First-principles data

monoclinic Ni7Si3 (nickel silicide) (space group No. 12) by r²SCAN → elastic constant C11 337 GPa, elastic constant C12 205 GPa, elastic constant C13 144 GPa, elastic constant C22 308 GPa, elastic constant C23 137 GPa, elastic constant C33 347 GPa
rhombohedral Co3NiAlGe3 (cobalt nickel aluminum germanide) (space group No. 146) by r²SCAN → elastic constant C15 7.0 GPa
orthorhombic La-Ir-Sn compound La4IrSn8 (space group No. 25) by r²SCAN → elastic constant C44 30.2 GPa, elastic constant C55 31.4 GPa, elastic constant C66 45.1 GPa
Rb3Mo2Br9 (space group P63/mmc) by r2SCAN+U+rVV10 → elastic constant C11 33.1 GPa, elastic constant C12 11.9 GPa, elastic constant C13 7.6 GPa, elastic constant C33 28.4 GPa, elastic constant C44 0.9 GPa
monoclinic cobalt metavanadate (space group No. 14) by r2SCAN+U → elastic constant C44 75.4 GPa, elastic constant C55 79.3 GPa, elastic constant C66 20.5 GPa, elastic constant C15 -7.5 GPa, elastic constant C25 -11.2 GPa, elastic constant C35 -6.1 GPa
triclinic C3H7O8Yb (space group No. 2) by r2SCAN+rVV10 → elastic constant C44 8.6 GPa, elastic constant C55 13.0 GPa, elastic constant C66 5.1 GPa, elastic constant C14 -7.8 GPa, elastic constant C15 -11.5 GPa, elastic constant C16 1.1 GPa
rhombohedral ordered Hg0.5Cd0.5S (space group No. 160) by r2SCAN+rVV10 → elastic constant C11 88.1 GPa, elastic constant C12 53.2 GPa, elastic constant C13 47.2 GPa, elastic constant C33 91.5 GPa, elastic constant C44 12.5 GPa, elastic constant C14 -7.0 GPa
orthorhombic Sc-Pd-Ga compound ScPdGa (space group No. 62) by r²SCAN → elastic constant C44 55.1 GPa, elastic constant C55 22.3 GPa, elastic constant C66 28.7 GPa
orthorhombic Sr-Ni-Pd-In compound Sr2NiPdIn4 (space group No. 38) by r²SCAN → elastic constant C44 28.0 GPa, elastic constant C55 25.5 GPa, elastic constant C66 49.7 GPa
BaCuInF7 (space group C2/c) by r²SCAN → elastic constant C46 -3.2 GPa
monoclinic C4H16N2O8S2Zn (space group No. 12) by r2SCAN+rVV10 → elastic constant C46 -3.6 GPa
cubic C6 Cs2 N6 Ru1 Zn1 (space group No. 225) by r²SCAN → elastic constant C11 102 GPa, elastic constant C12 41.5 GPa, elastic constant C44 3.8 GPa
orthorhombic MnFeB2 (manganese iron boride) (space group No. 26) by r²SCAN → elastic constant C11 495 GPa, elastic constant C12 67.3 GPa, elastic constant C13 126 GPa, elastic constant C22 395 GPa, elastic constant C23 60.6 GPa, elastic constant C33 352 GPa
monoclinic Ti5VN6 (titanium vanadium nitride) (space group No. 12) by r²SCAN → elastic constant C46 27.2 GPa
NiO2F (space group P-1) by r2SCAN+U+rVV10 → elastic constant C11 201 GPa, elastic constant C12 33.8 GPa, elastic constant C13 15.2 GPa, elastic constant C22 197 GPa, elastic constant C23 12.7 GPa, elastic constant C33 28.3 GPa
monoclinic SrLa5N6 (strontium lanthanum nitride) (space group No. 12) by r²SCAN → elastic constant C46 -29.1 GPa